DFT results

According to r2SCAN, SnO(SeO₃) (Ima2) has a B0 of 62 GPa.

According to r2SCAN, Co₃Ni (P6̄m2) has a B0 of 226 GPa.

At the r2SCAN level, PbYCuS₃ (Pnma) shows a B0 of 59 GPa.

According to PET-MAD-S 1.6+D3(BJ) (machine-learned potential), AgCuAl2Se4 (I-42m) has a B0 of 66 GPa.